Calculated properties

PBEsol predicts that Vac_Ca⁰ in CaSnAs₂O₈ (#12) (48-atom cell) has a cell spin magnetic moment of 2 μB and a largest local magnetic moment (spin contribution) of 0.329 μB.

r²SCAN+U predicts that InNpSnCl₆ (#163) has an enthalpy of formation of -1.62 eV per atom.

r2SCAN gives Sr2RhPdN (P4/mmm) an imaginary part of the interband dielectric function at 0.5 eV of 26, an imaginary part of the interband dielectric function at 0.75 eV of 25, an imaginary part of the interband dielectric function at 1 eV of 22, an imaginary part of the interband dielectric function at 1.25 eV of 15, an imaginary part of the interband dielectric function at 1.5 eV of 12 and an imaginary part of the interband dielectric function at 2 eV of 13.

r2SCAN predicts that Hf₇Zr₃ (#71) has a width of the photon-energy range with hyperbolic dispersion of 0.00 eV and an average imaginary part of the interband relative permittivity (800–2500 nm) of 38.

r²SCAN+U+rVV10 predicts that CaAgCoCl₅ (#15) has an avg. Bader vol. (Ag) of 22.9 Å³, an avg. Bader vol. (Ca) of 13.3 Å³, an avg. Bader vol. (Co) of 12.9 Å³ and an avg. Bader vol. (Cl) of 31.3 Å³.

HSE06 predicts that a (111)-oriented surface of BiAuOTe (#129) (top layer half a plane of Au, then Bi, from the bulk band edges) has a CBM depth below vacuum of 4.37 eV.

r²SCAN+U gives Na2Fe(AsO4)(CO3) (P21/m) an E_above_hull of 13 meV atom⁻¹ and a D_calc of 3.15 g/cm^3.

HSE06 predicts that FeTi(PO₄)₂ (#11) has a calculated minimum direct energy gap of 2.11 eV.

r²SCAN+rVV10 gives CsNaIn₂I₈ (#147) a calculated VBM–CBM gap of 2.88 eV.

r²SCAN+rVV10 gives trigonal GeO₂(101̄0) deposited on Ru(101̄1) (remark: an idealized interface; this method failed its lab check) a relaxed-ion inverse interface capacitance of -0.8 m²/F and a relaxed-ion EOT penalty of -0.3 angstrom.

r2SCAN gives Ru₂PdGa₃ (#123) a real part of the dielectric constant at a wavelength of 633 nm of 5.5 and an imaginary part of the dielectric constant at a wavelength of 633 nm of 12.

r²SCAN+U predicts that Sr5Fe5O14 (Pmmm) has an enthalpy of formation of -2.29 eV per atom.

r2SCAN gives ZrOs2Si2 (I4/mmm) a rigidity modulus of 93 GPa and an E of 244 GPa.

EAM (force field) predicts that beta-TiCu₃ has an atomic volume of 13.3 Å³/atom.

r2SCAN predicts that V₂Pd₂N (#166) has a rigidity modulus of 84 GPa and an E of 220 GPa.

mBEEF gives La₂RhSe (#123) an atomic volume of 27.2 Å³/atom.

r2SCAN gives La₂Pt₃GaAl₄ (#115) a density of electronic states at ε_F of 0.63 per eV per atom.

r2SCAN gives ScCoZn₁₁ (#12) a ħω_p of 3.36 eV, a square root of the mean-square Fermi velocity of 4.10 ×10⁵ m/s, a ρ_0λ product of 19.5 ×10⁻¹⁶ Ω m², a smallest intraband plasma frequency of 2.97 eV, a max. plasma freq. of 3.85 eV and a ρλ product along the best axis of 16.9 ×10⁻¹⁶ Ω m².

r²SCAN+rVV10 predicts that InGa₃Sb₄ (#215) has an enthalpy of formation of -0.19 eV per atom.

r²SCAN+rVV10 predicts that RbHgRhCl6 (P312) has an electron effective mass of 7.30 m_0.

r2SCAN predicts that K₂InGaO₄ (#82) has a mean net atomic charge of K from Bader analysis of 0.84 e, a mean net atomic charge of In from Bader analysis of 1.81 e, a mean net atomic charge of Ga from Bader analysis of 1.89 e and a mean net atomic charge of O from Bader analysis of -1.35 e.

r²SCAN+rVV10 predicts that La4PTe2Se (P2/m) has a main component V_zz of the EFG tensor at P of 0.26 ×10²¹ V/m², an asymmetry parameter η of the P EFG tensor of 0.97, a main component V_zz of the EFG tensor at Se of -0.62 ×10²¹ V/m² and an asymmetry parameter η of the Se EFG tensor of 0.33.

PBEsol gives Ba₂CaNb₃O₉ (#164) a density of states within about 0.4 eV of the Fermi energy of 0.239 states/eV per atom.

HSE06 gives Li₂PbSnS₂Se₂ (#3) (P2 order with 44% unlike pairs) a D_calc of 4.849 g/cm^3, a mean nearest-neighbor separation of 2.507 angstrom, a cell length a of 6.814 angstrom, a lattice parameter b of 6.873 angstrom, a length of lattice vector c of 8.217 angstrom and a ∠(a, c) of the conventional cell of 90.25 deg.